Computed values

Formula	Symmetry	Case	Functional	Remark	Result
Y2Ni2Ga3 intermetallic	C2/m	-	DFT-r2SCAN	metallic, and in good metals electrons carry most of the heat	K/G 2.22; P-wave velocity V_P 4.87 km s⁻¹; transverse sound velocity 2.58 km s⁻¹; Debye sound velocity v_D 2.89 km s⁻¹; characteristic Debye temperature Θ 331 K; minimum lattice thermal conductivity 0.83 W/m-K
YNiSn3 intermetallic	Pbcm	-	DFT-r2SCAN	-	formation energy per atom -0.4 eV atom⁻¹
Y2ScAl	P4/mmm	-	DFT-r2SCAN	-	Y–Al nearest-neighbor distance 3.30 Å; Y–Sc nearest-neighbor distance 3.30 Å
rubidium scandium uranium sulfide Rb2ScU2S6	C2/m	-	r2SCAN+rVV10	-	cohesive energy per atom 5.17 eV atom⁻¹; D_calc 4.62 g/cm^3; energy of formation including the spin-orbit interaction -1.865 eV atom⁻¹
ordered CuFeTe0.5Se1.5	C2	-	DFT-r2SCAN	-	shear modulus G 20 GPa; Young's modulus E 54 GPa
scandium titanium arsenide ScTiAs2	R-3m	-	DFT-r2SCAN	-	colour parameter L* 70; redness (a*) 1; CIE b* -2; chroma C* 2
BaAt2O7H2	C2/c	-	DFT-r2SCAN	-	EFG V_zz (Ba) 12.3 ×10²¹ V/m²; Ba quadrupolar asymmetry parameter η_Q 0.06; magnitude of the Ba quadrupole coupling constant 70.3 MHz; maximum barium nuclear quadrupole resonance (NQR) frequency 35.2 MHz; EFG V_zz (At) -85.5 ×10²¹ V/m²; At quadrupolar asymmetry parameter η_Q 0.14
actinium ruthenium cobalt oxide AcRuCoO6	P-31m	-	optPBE-vdW	doubtful: it includes the strain energy of another functional's geometry	E − E(P312 ordering) 45.28 meV atom⁻¹
La2ScAu intermetallic	P4mm	-	PET-OMat-S (machine-learned potential)	-	bulk elastic modulus 38 GPa
NaLaP4O12	P2_1/c	-	DFT-r2SCAN	-	rate of change of the band gap with pressure 127 meV/GPa; calculated bandgap volume deformation potential α_V -5.88 eV; calculated slope of the minimum direct gap vs. ln(V/V_0) -5.86 eV; hydrostatic bulk modulus 46.2 GPa
BiMgIO6	P312	-	DFT-r2SCAN	-	6s orbital population per Bi atom (occupied states) 1.9; occupied Bi 6s band centre relative to the VBM -8.17 eV; 6p orbital population per Bi atom (occupied states) 1.2; occupied Bi 6p band centre relative to the VBM -4.44 eV; 5p orbital population per I atom (occupied states) 1.4; occupied I 5p band centre relative to the VBM -6.57 eV
PuSn3 intermetallic	Pm-3m	-	DFT-r2SCAN	-	formation energy per atom -0.4 eV atom⁻¹
film of LaSeF (10-10) on LiRhO2 (10-14)	-	-	r2SCAN+rVV10 with HSE06 band edges	-	valence band discontinuity ΔE_v (positive if higher in LaSeF) 0.0749 eV; conduction band discontinuity ΔE_c (positive if higher in LaSeF) -0.860 eV
Y2AuAl intermetallic	Amm2	-	DFT-r2SCAN	-	magnetization M 0.0 μB per atom
η-W6Co6C	-	-	DFT-r2SCAN	-	shear modulus G 118 GPa; Young's modulus E 312 GPa; negative ratio of transverse to axial strain 0.32; D_calc 15.1 g/cm^3; hydrostatic bulk modulus 293 GPa; universal anisotropy 0.11
rubidium copper titanium sulfide Rb2Cu2TiS4	P4_2/mcm	Co substituting for Cu, under the most favorable growth conditions for the defect	r2SCAN with HSE06 band edges	further charges may be stable	formation energy in the +1 charge state with the Fermi level at the valence band maximum -0.81 eV; formation energy in the 0 charge state with the Fermi level at the valence band maximum 0.01 eV; formation energy in the -1 charge state with the Fermi level at the valence band maximum 2.59 eV; formation energy in the -2 charge state with the Fermi level at the valence band maximum 6.00 eV